Simulation summary

formula & symmetry & method & result \\
\hline
Li$_2$Na$_2$SSe & P4mm & r2SCAN & conventional cell volume (6 atoms) 112.0 Å³; volume per atom 18.67 Å³ \\
Si7C & P3m1 & GFN1-xTB (tight binding) & conventional cell volume 154.3 Å³; number of formula units Z 1 \\
hexagonal GaP & - & PET-OMAD-S (machine-learned potential) & conventional cell volume 80.43 Å³; number of atoms in the cell 4 \\
GeS$_4$Sc$_2$ & F222 & r2SCAN & conventional cell volume 577.2 Å³; number of formula units Z 4 \\
NbP & F$\bar{4}$3m & r2SCAN & conventional cell volume 172.3 Å³; number of atoms in the cell 8; volume per atom 21.54 Å³ \\
Sb5O7I & P21/c & BEEF-vdW & conventional cell volume 1146 Å³; number of formula units Z 4; volume per atom 22.03 Å³ \\
HoAu3 & Pm-3m & PBE & conventional cell volume 81.72 Å³; number of atoms in the cell 4 \\
LaPt2Zn9 & I41/amd & r2SCAN & conventional cell volume (48 atoms) 771.8 Å³ \\
In4GaAsSb4 & Imm2 & PBEsol & conventional cell volume 642.4 Å³; number of atoms in the cell 20; volume per atom 32.12 Å³ \\
B2AsP & I-42d & r2SCAN+rVV10 & conventional cell volume 201.1 Å³; number of atoms in the cell 16 \\
Fe$_2$O$_7$Sr$_4$ & C2/m & r2SCAN+U & conventional cell volume (26 atoms) 372.1 Å³ \\
Bi3InIr4O14 & R-3m & r2SCAN & conventional cell volume (hexagonal axes, Z = 3) 804.5 Å³ \\